crystal	space group	system	theory	remark	result	observed
tetragonal Cs2PtH4	#136	-	r²SCAN	-	B0 14 GPa	-
monoclinic YMn3Al9	#12	-	r²SCAN	-	stiffness matrix element C46 -7.8 GPa	-
tetragonal Zr2Pt2GaBi	#122	(101) surface, top layer ZrBi, then Pt, from the bulk band edges	r²SCAN	-	surface electron affinity (EA) 3.17 eV	-
rhombohedral CsScTe2	#160	-	r²SCAN	-	min. optical phonon freq. at Γ (imag. as negative) 54.17 cm-1; lattice thermal conductivity at room temperature, averaged over x, y and z 2.117 W m⁻¹ K⁻¹; κ_lat ⊥ c at room temperature 2.401 W m⁻¹ K⁻¹; lattice thermal conductivity κL along c at room temperature 1.549 W m⁻¹ K⁻¹; κl,avg (300 K, no isotope scattering) 2.135 W m⁻¹ K⁻¹	-
tetragonal MnFePt2	#123	-	r2SCAN + spin-orbit coupling	-	spin-only magnetisation 0.75 T	-
trigonal BaSn(SO4)2	#147	-	r²SCAN	-	EFG Vzz (S) -0.48 ×10²¹ V/m²; S-site field-gradient asymmetry parameter 0.00; size of the S NMR quadrupolar coupling CQ 0.803 MHz; highest zero-field quadrupole resonance frequency of the S nuclei 0.402 MHz	-
rhombohedral FrSr2AtO6	#146	-	r2SCAN shifted to the HSE06 gap	-	direct absorption onset at α = 1 μm⁻¹ 3.06 eV; calculated absorption onset relative to the band gap 0.24 eV; direct absorption onset at α = 10 μm⁻¹ 3.30 eV; absorption coefficient at 589 nm from direct transitions 0.00 per μm; ideal solar cell efficiency for a 0.5 μm thick absorber with direct absorption only 3.8 %	-
cubic Cu3MnS4	#215	-	r²SCAN	-	ratio of bulk modulus to shear modulus 1.86; longitudinal speed of sound 4.39 km/s; speed of sound (transverse waves) 2.45 km/s; Debye sound velocity vD 2.73 km/s; characteristic Debye temperature Θ 301 K; theoretical minimum κL 0.71 W m⁻¹ K⁻¹	-
monoclinic C22H28N2O2S2	#5	-	r2SCAN+rVV10	-	E above hull 185 meV per atom; E_coh 4.68 eV/atom; mass density 1.36 g/cm^3	-
monoclinic Ba2GeO2S2	#11	-	r²SCAN	-	a 6.651 angstrom; unit cell dimension b 6.208 angstrom; cell length c 8.016 angstrom; mass density 4.675 g/cm^3; average distance from each atom to its closest neighbor 2.176 angstrom; conventional unit cell angle β 107.9 °	-
double perovskite Tb2NiMnO6	-	-	r2SCAN+U	4f levels left out	E above hull 0.0 meV per atom; mass density 8.03 g/cm^3; non-4f contribution to the total magnetic moment 5 μB per formula unit	-
Ga2SbP	I-42d	-	r²SCAN	-	static εr 14.0	-
silver(100)/thallium indium ditelluride (100) junction	-	-	r2SCAN+rVV10	this method failed a lab check: work of separation	work per unit area to separate the interface into two free surfaces 0.702 J/m2	-
tetragonal La2NiPt3Ge4	#115	-	r²SCAN	-	EFG Vzz (La) 4.05 ×10²¹ V/m²; La-site field-gradient asymmetry parameter 0.39; size of the La NMR quadrupolar coupling CQ 20.2 MHz; highest zero-field quadrupole resonance frequency of the La nuclei 4.26 MHz; EFG Vzz (Ni) 0.55 ×10²¹ V/m²; Ni-site field-gradient asymmetry parameter 0.00	-
monoclinic CsCuFe2Cl8	#12	-	r2SCAN+U+rVV10	-	mh* (∥ b) 2.7 m_0; mh* (∥ a) 22 m_0	-
triclinic C20H20Br2CuN4O4	#2	-	r2SCAN+rVV10	-	calculated band-gap energy 1.44 eV	-
trigonal Cs2La2SSe3	#156	biaxially strained by +0.75% in the (0001) plane	HSE06	-	calculated direct band gap 3.417 eV	-
NiIr	P-6m2	-	r²SCAN	-	reflectance at 450 nm 67 %; reflectance at 550 nm 68 %; reflectance at 633 nm 67 %; reflectance at 650 nm 67 %	-
orthorhombic BaNdGaO4	#19	Ba-site K (KBa)	r2SCAN with HSE06 band edges	-	zero-phonon transition energy for electron capture by the q = 0 defect 4.57 eV; dFC (electron capture, initial charge state 0) 1.33 eV; average vibrational quantum for electron capture by a centre of charge 0 49 meV; lower limit on the Huang–Rhys factor for electron capture by a center of charge 0 27.0; classical barrier height Eb for radiationless electron capture at defect charge 0 1.96 eV; vertical emission energy for radiative electron capture by the 0 state 3.24 eV	-
Rb2AgBiF6	P21/c	-	r²SCAN	-	energy offset between the first and second valence bands 0.00 eV	-
β-LiAsSe2	-	Li-site Mg (MgLi), in the growth regime where the defect forms most readily	r2SCAN with HSE06 band edges	-	formation energy at the VBM for charge state +1 -0.63 eV; formation energy at the VBM for charge state 0 0.63 eV	-
CdAs2	P-3m1	-	r²SCAN	-	a 3.773 angstrom; cell length c 5.362 angstrom; mass density 6.588 g/cm^3; average distance from each atom to its closest neighbor 2.714 angstrom; average distance between Cd and its 6 nearest neighbours 2.936 angstrom	CdAs2 (I4122): density 5.8 g/cm³ (directly measured)
Y2Ni3Al	P63/mmc	-	r²SCAN	-	avg. Bader charge (Y) 1.47 e; avg. Bader charge (Ni) -1.24 e; avg. Bader charge (Al) 0.76 e	-
monoclinic TlCdInI2Br4	#5	-	LDA	-	calculated direct band gap 1.673 eV	-